- YZrF7 in P42nm: r²SCAN total magnetic moment 0.00 μB per formula unit
- monoclinic Rb2PaUSe4 in P2/m, #10: r2SCAN+rVV10 net magnetic moment 0.00 μB/formula unit
- monoclinic YHfRh in C2/m, #12: r²SCAN total magnetic moment per formula unit 0.37 μB
- triclinic Cu4WSe5 in P-1, #2: r2SCAN+rVV10 magnetic moment per formula unit 0.00 μB